According to r²SCAN, Ba2CaRuO6 (Fm-3m, cubic) has a magnetic ordering temperature in the mean-field approximation of 151 K, a Curie–Weiss temperature of 151 K and a magnon bandwidth of 71 meV.

According to r2SCAN+U, CsCaTiF6 (C2/m) has a magnetic ordering temperature in the mean-field approximation of 20 K, a Curie–Weiss temperature of 20 K, a magnon bandwidth of 21 meV, a spin wave stiffness parameter D_sw of 1.8 meV Å² and an A_exch of 0.00 pJ/m.

At the r²SCAN level, VPd4Cu (Pmmm, orthorhombic) shows a magnetic ordering temperature in the mean-field approximation of 552 K, a Curie–Weiss temperature of -451 K and a magnon bandwidth of 228 meV.

At the r²SCAN level, La5Tc2O12 (C2/m, monoclinic) shows a magnetic ordering temperature in the mean-field approximation of 594 K and a magnon bandwidth of 176 meV.